Calculated properties

WLiRbS4 (space group P21/m, monoclinic); r2SCAN+rVV10; b-axis hole mass mh,b: 0.64 m_e; mh* (13° from a*): 5.0 m_e; hole effective mass at 13° from the c axis: 15 m_e
C7H8N4O (space group P21, monoclinic); r2SCAN+D3(BJ); hole effective mass (harmonic mean over directions): 2.708 m_e; G_VRH: 4.71 GPa; VRH-averaged elastic modulus E: 12.44 GPa; Poisson's ratio (Hill): 0.321
C16H24O6 (space group P-1, triclinic); r2SCAN + SOC; hole-band spin splitting: 0.00 meV; valence-band spin-splitting strength αv: 0.00 eV Å; conduction-band spin splitting: 0.00 meV; coefficient α of the linear-in-k spin splitting in the conduction band: 0.00 eV Å
IrTi11O24 (space group C2, monoclinic); r2SCAN+U; shear elastic modulus: 63 GPa; E: 170 GPa
Pt6Rh5Mn (space group Immm, orthorhombic); r2SCAN; net spin moment: 0.00 μB per atom
MgCdTe2 (space group R3m), Te on Cd's site, in the growth that favours it most; r2SCAN+rVV10 with HSE06 band edges (remark: further charges may be stable); defect formation energy ΔHD,q (q = +2, EF = EV): 0.84 eV; defect formation energy ΔHD,q (q = +1, EF = EV): 1.09 eV; defect formation energy ΔHD,q (q = 0, EF = EV): 1.73 eV; defect formation energy ΔHD,q (q = -1, EF = EV): 3.30 eV; defect formation energy ΔHD,q (q = -2, EF = EV): 4.79 eV
TaS5 (space group P21/m, monoclinic), CB electrons; r2SCAN + SOC (remark: The undoped crystal's own electrons and holes change the coefficient by 10 μV/K or more up to 10²¹ per cm³ at 300 K, up to 10²¹ at 600 K and up to 10²¹ at 900 K, and the second set's often at heavier doping and lower temperature too. Those values hang on the overlap, and on giving electrons and holes the same relaxation time. r2SCAN can close a real gap. HSE06 gives these bands no gap); Seebeck coefficient S at T = 900 K and doping concentration 1e+18 cm⁻³: -15 uV/K; Seebeck coefficient S at T = 900 K and doping concentration 1e+19 cm⁻³: -15 uV/K; Seebeck coefficient S at T = 900 K and doping concentration 1e+20 cm⁻³: -15 uV/K; Seebeck coefficient S at T = 900 K and doping concentration 1e+21 cm⁻³: -11 uV/K
SnRh2Y (space group I4/mmm, tetragonal); r2SCAN; electric field gradient Vzz at Y: -0.55 ×10²¹ V/m²; Y-site field-gradient asymmetry parameter: 0.00; electric field gradient Vzz at Rh: -0.45 ×10²¹ V/m²; Rh-site field-gradient asymmetry parameter: 0.00; electric field gradient Vzz at Sn: -0.79 ×10²¹ V/m²; Sn-site field-gradient asymmetry parameter: 0.00